formula & symmetry & system & method & result \\
\hline
Cu2 La2 Pd3 & Cmcm, orthorhombic & - & r2SCAN & L* 75; a* coordinate in CIELAB color space 2; b* value 2; C* (CIELAB color) 3 \\
Be2 P2 Ra1 & I4/mmm, tetragonal & - & r2SCAN & average volume per atom 19 Å³/atom \\
N2 O3 Ti3 & Cmcm, orthorhombic & (010) facet & r2SCAN & surface energy 1.0 J m⁻² \\
Al1 Ir5 Nb4 & P4/mmm, tetragonal & - & r2SCAN & calculated E$_{g}$ (with SOC) 0.00 eV \\